{"compound": "Y2IrCuGa4", "space_group": "Amm2", "method": "r²SCAN", "ε2 at 3 eV excluding the intraband (Drude) term": 15, "ε2 at 5 eV excluding the intraband (Drude) term": 10}
{"compound": "Ag4In2Al", "space_group": "Cm", "method": "r²SCAN", "ε2 at 3 eV excluding the intraband (Drude) term": 6.5, "ε2 at 5 eV excluding the intraband (Drude) term": 2.6}
{"compound": "Zr3Ru2Si4", "space_group": "C2/m", "method": "r²SCAN", "ε2 at 3 eV excluding the intraband (Drude) term": 15, "ε2 at 5 eV excluding the intraband (Drude) term": 11}
{"compound": "VCo2B4", "space_group": "Immm", "method": "r²SCAN", "ε2 at 3 eV excluding the intraband (Drude) term": 14, "ε2 at 5 eV excluding the intraband (Drude) term": 10}
{"compound": "Zr3Pd2Zn4", "space_group": "Cccm", "method": "r²SCAN", "ε2 at 3 eV excluding the intraband (Drude) term": 11, "ε2 at 5 eV excluding the intraband (Drude) term": 8.5}
{"compound": "InTe2Se", "space_group": "P21/m", "method": "r2SCAN+rVV10", "ε2 at 3 eV excluding the intraband (Drude) term": 5.7, "ε2 at 5 eV excluding the intraband (Drude) term": 5.3}
{"compound": "Pd12SiBi3", "space_group": "P4/mmm", "method": "r²SCAN", "ε2 at 0.5 eV excluding the intraband (Drude) term": 45, "ε2 at 0.75 eV excluding the intraband (Drude) term": 27, "ε2 at 1 eV excluding the intraband (Drude) term": 26, "ε2 at 1.25 eV excluding the intraband (Drude) term": 32, "ε2 at 1.5 eV excluding the intraband (Drude) term": 37, "ε2 at 2 eV excluding the intraband (Drude) term": 35}
{"compound": "Sc4CoAu", "space_group": "C2/c", "method": "r²SCAN", "ε2 at 0.5 eV excluding the intraband (Drude) term": 60, "ε2 at 0.75 eV excluding the intraband (Drude) term": 39, "ε2 at 1 eV excluding the intraband (Drude) term": 31, "ε2 at 1.25 eV excluding the intraband (Drude) term": 24, "ε2 at 1.5 eV excluding the intraband (Drude) term": 20, "ε2 at 2 eV excluding the intraband (Drude) term": 17}
{"compound": "La4CoIn", "space_group": "C2/m", "method": "r²SCAN", "ε2 at 0.5 eV excluding the intraband (Drude) term": 84, "ε2 at 0.75 eV excluding the intraband (Drude) term": 52, "ε2 at 1 eV excluding the intraband (Drude) term": 41, "ε2 at 1.25 eV excluding the intraband (Drude) term": 35, "ε2 at 1.5 eV excluding the intraband (Drude) term": 28, "ε2 at 2 eV excluding the intraband (Drude) term": 23}
{"compound": "MgIn9Bi2", "space_group": "P4/mmm", "method": "r²SCAN", "ε2 at 0.5 eV excluding the intraband (Drude) term": 194, "ε2 at 0.75 eV excluding the intraband (Drude) term": 133, "ε2 at 1 eV excluding the intraband (Drude) term": 80, "ε2 at 1.25 eV excluding the intraband (Drude) term": 54, "ε2 at 1.5 eV excluding the intraband (Drude) term": 37, "ε2 at 2 eV excluding the intraband (Drude) term": 21}
{"compound": "W2Mo", "space_group": "P-3m1", "method": "r²SCAN", "ε2 at 3 eV excluding the intraband (Drude) term": 23, "ε2 at 5 eV excluding the intraband (Drude) term": 26}
{"compound": "MgZrAuIn", "space_group": "Pmmm", "method": "r²SCAN", "ε2 at 3 eV excluding the intraband (Drude) term": 13, "ε2 at 5 eV excluding the intraband (Drude) term": 11}